DFT results

Crystal	Symmetry	Theory	Result
HfNiAuAl	P-3m1	MACE-MPA-0 (machine-learned potential)	cell volume V (Z = 2) 131.3 Å³
L12 Pd3Pt	Pm-3m	rev-vdW-DF2	conventional cell volume (Z = 1) 59.99 Å³; volume per atom 15.00 Å³
CuGa2S4	I-4	HSE06	unit cell volume 291.5 Å³; number of formula units Z 2; volume per atom 20.82 Å³
LiAgB2S4	I-4	LDA	cell volume 235.4 Å³; number of formula units Z 2
Be16Si16BiAs15P16	P1	r2SCANh	volume of the conventional unit cell (64 atoms) 1144 Å³
GaMoO2	P21/m	r²SCAN	volume of the conventional unit cell (8 atoms) 97.84 Å³
Nb4MnFe3	Im-3m	PBEsol	volume of the unit cell 222.5 Å³; number of formula units Z 2
Ni5AuCu4Bi2	Cm	PBEsol	conventional cell volume (24 atoms) 324.8 Å³
Pt3IrTe8	C2/m	r2SCAN+rVV10	volume of the conventional unit cell 596.4 Å³; number of atoms in the cell 24
SnZnTe2	P3m1	r2SCAN+rVV10	unit cell volume 265.7 Å³; number of atoms in the cell 8
Mg4Au5Al	P4/mmm	MACE-MPA-0 (machine-learned potential)	cell volume (Z = 1) 176.5 Å³
Pt4Sn3SiS4	P1	r²SCAN	unit cell volume 225.2 Å³; number of atoms in the cell 12; volume per atom 18.77 Å³
V2Au	Fmmm	TM	cell volume V 174.3 Å³; number of atoms in the cell 12
Eu3Fe5O12	Ia-3d	LDA	volume of the unit cell (Z = 8) 1781 Å³; volume per atom 11.13 Å³
vacancy-ordered double perovskite cesium hexachlorostannate	-	PBE	cell volume 1237 Å³; number of formula units Z 4
Cu4Mg2SiGeSe7S	Pm	PBEsol	unit-cell volume (16 atoms) 345.0 Å³